Calculated properties

## Ni4Pd3Al [Fmmm]
PBEsol+DMFT results
largest lasting moment of a d shell in the paramagnet: 0.364 μB
largest instantaneous moment of a d shell: 1.029 μB
mass enhancement of the quasiparticles: 2.347

## Li2CdGeS4 [No. 31]
r2SCAN results
highest phonon frequency: 438 cm-1
highest longitudinal phonon frequency at gamma: 438 cm-1
mean phonon frequency: 244 cm-1
Debye temperature of the mean phonon frequency: 468 K
widest phonon gap: 51 cm-1
zero point energy: 45.3 meV/atom

## SrSnSiO5 [No. 15]
r2SCAN results
strongest infrared line: 849 cm-1
strongest infrared line's intensity: 949 km/mol
total infrared intensity: 5680 km/mol
highest polar longitudinal frequency: 981 cm-1

## Pb2Si7C [No. 160]
PBEsol results
density of states within about 0.2 eV of the Fermi level: 0.139 states/eV per atom

## NaLi6BiO6 [No. 166]
r2SCAN results
energy above hull: 0.0 meV/atom
cohesive energy: 3.93 eV/atom
density: 4.22 g/cm³
formation energy with spin-orbit coupling: -1.765 eV/atom

## Mg2CrTi2O8 [No. 14]
r²SCAN+U results
remark: the magnetic order is undecided
magnetic moment: 0.15 μB/atom

## LaScMoO6 [P312]
r2SCAN results
energy above hull: 66 meV/atom
cohesive energy: 6.50 eV/atom
density: 5.02 g/cm³

## Sc3InN4 [I4/mmm], at 3 GPa
r2SCAN results
lowest optical phonon at the zone centre (negative if imaginary): 177.9 cm⁻¹
mean lattice thermal conductivity at 300 K: 20.80 W/(m K)
lattice thermal conductivity across the c axis at 300 K: 21.86 W/(m K)
lattice thermal conductivity along the c axis at 300 K: 18.66 W/(m K)
mean lattice thermal conductivity at 300 K with a single isotope of each element: 20.82 W/(m K)